At the DFT-HSE06 level, monoclinic HfS₈Sn₂Ti (C2/m, #12) (+1.2% biaxial strain parallel to (001)) shows a longest distance from Ti to its first shell of neighbours of 2.495 Å and a strain normal to the (001) plane of -0.506 %.